Er₂Ni₂Sn (space group Immm, orthorhombic) was studied in SevenNet-l3i5 (machine-learned potential) (remark: not the ground state), where its Hill shear modulus equals 24.30 GPa, its polycrystalline Young's modulus (Hill) equals 67.00 GPa, its Poisson's ratio νH in the Hill approximation equals 0.378, its longitudinal sound velocity vl (polycrystalline) equals 3.571 km/s, its polycrystalline transverse sound velocity equals 1.580 km/s and its Debye temperature (elastic) equals 197.4 K. Within r2SCAN, Ag₂BaS₄V (space group I222, orthorhombic) is found to have a C44 of 12.5 GPa, a C55 of 12.9 GPa and a C66 of 20.3 GPa.